SnCuO2 (space group C2/m), -4.5% biaxial strain in the (010) plane; r2SCAN+D3(BJ); longest O bond length in the first coordination shell: 1.922 Å; ε⊥ (normal to the (010) plane): 1.119 %